First-principles data

With r2SCAN meta-GGA, we obtain for Ge1 In2 La1 [P4/mmm, No. 123] an ωp of 5.89 eV, an rms band velocity at the Fermi level of 8.51 ×10⁵ m/s and a ρ0 × λ of 13.3 ×10⁻¹⁶ Ω m².
With DFT (PBEsol), we obtain for Cd4 Hf3 O12 Sn1 [P1̄, No. 2] (-3% uniaxial deformation along [001]) a median energy of optical transitions of 7.513 eV, a strain energy of 9.393 meV per atom and a σ_uniaxial (tensile > 0) of -8.065 GPa.